{"formula": "CsTlHgS2", "sg": "P2/c", "xc": "r²SCAN+rVV10", "band centre from the valence band top (filled shells, Hg 5d) [eV]": -7.01, "electrons per atom (filled shells, S 3p)": 4.9, "band centre from the valence band top (filled shells, S 3p) [eV]": -1.89}
{"formula": "RbMgAsS3", "sg": "P21/m", "xc": "r²SCAN+rVV10", "band centre from the valence band top (filled shells, S 3p) [eV]": -1.85}
{"formula": "CsAgPuSe3", "sg": "Cmcm", "xc": "r²SCAN+rVV10", "band centre from the valence band top (filled shells, Pu 5f) [eV]": -1.39, "electrons per atom (filled shells, Se 4p)": 4.6, "band centre from the valence band top (filled shells, Se 4p) [eV]": -2.09}
{"formula": "HgInGaSe4", "sg": "I-4", "xc": "r²SCAN+rVV10", "band centre from the valence band top (filled shells, Ga 4s) [eV]": -7.06, "electrons per atom (filled shells, Ga 4p)": 1.8, "electrons per atom (filled shells, Se 4p)": 4.6, "band centre from the valence band top (filled shells, Se 4p) [eV]": -2.24}